Simulation summary

Within r²SCAN, MnAu8In2 (C2/m, no. 12) is found to have a conventional cell volume of 398.2 Å³ and a number of atoms in the cell of 22. AlSe (P-6m2) was studied in r2SCAN+rVV10, where its conventional cell volume equals 199.9 Å³ and its number of atoms in the cell equals 8. barium cuprate (Pmma, no. 51) was studied in PBEsol (remark: doubtful), where its conventional cell volume equals 123.2 Å³ and its number of formula units Z equals 2. Within PBEsol, Hg2Zn3S4Se (I-4m2, no. 119) is found to have a conventional cell volume of 441.5 Å³ and a number of formula units Z of 2. CoPtNi2 (P2/m, no. 10) was studied in PBEsol, where its conventional cell volume (4 atoms) equals 47.04 Å³. Within HSE06, Pb2Sn2S3Se (Cm, no. 8) is found to have a conventional cell volume (16 atoms) of 427.2 Å³. V2FeC2 (Cmc21, no. 36) was studied in PBEsol, where its conventional cell volume (20 atoms) equals 183.6 Å³. Within r²SCAN, TiNb2Ni2Ru (I4/mmm, no. 139) is found to have a conventional cell volume of 343.3 Å³ and a number of atoms in the cell of 24.